DFT results

r2SCAN predicts that CuSe (P-3m1) has a unit-cell volume (Z = 4) of 157.6 Å³.

r2SCAN predicts that Sc6Pd6CuAl16 (Immm) has a unit-cell volume of 949.5 Å³ and a number of atoms in the cell of 58.

PET-OMat-S+D3(BJ) (machine-learned potential) predicts that cubic GaSb has a unit-cell volume of 230.3 Å³, a number of formula units Z of 4 and a volume per atom of 28.79 Å³.

PBEsol gives MoWCo4Ni2 (Cmmm) a unit-cell volume of 180.6 Å³ and a number of formula units Z of 2.

r2SCAN predicts that beta-TiPt has a unit-cell volume of 31.66 Å³, a number of formula units Z of 1 and a volume per atom of 15.83 Å³.

OFR2 gives Lu3ZrO (Pm-3m) a unit-cell volume of 102.4 Å³ and a number of atoms in the cell of 5.

r2SCAN gives ZnCd2HgSe4 (Cm) a unit-cell volume of 438.2 Å³, a number of formula units Z of 2 and a volume per atom of 27.39 Å³.

PBE gives Pd6Li6Zn2SnGe (Fmm2) a unit-cell volume of 954.5 Å³, a number of atoms in the cell of 64 and a volume per atom of 14.91 Å³.

BEEF-vdW predicts that ordered Sr0.5Ca0.5LiSn (P-3m1) has a unit-cell volume (6 atoms) of 165.6 Å³.

r2SCAN+rVV10 gives Be3Bi2P4 (P-1) a unit-cell volume (Z = 8) of 1425 Å³.

r2SCAN gives NbAu2 (P6/mmm) a unit-cell volume of 51.70 Å³, a number of atoms in the cell of 3 and a volume per atom of 17.23 Å³.

PBEsol gives B13O2 (R-3m) a unit-cell volume (hexagonal axes) of 329.1 Å³ and a number of formula units Z of 3.